Computed values

Cs2Ga2Te5 (space group #15) was studied in r2SCAN+rVV10, where its volume of the unit cell (Z = 4) equals 1453 Å³.

Within GGA-PBE, elemental manganese (space group #229) (remark: not the ground state) is found to have a unit cell volume (2 atoms) of 21.84 Å³.

MgCdTe2 (space group #31) was studied in SevenNet-0+D3(BJ) (machine-learned potential), where its unit cell volume equals 270.7 Å³, its number of formula units Z equals 2 and its volume per atom equals 33.83 Å³.

Within LDA, MgZnGeSb2 (space group P-6m2) is found to have a cell volume (Z = 2) of 256.0 Å³.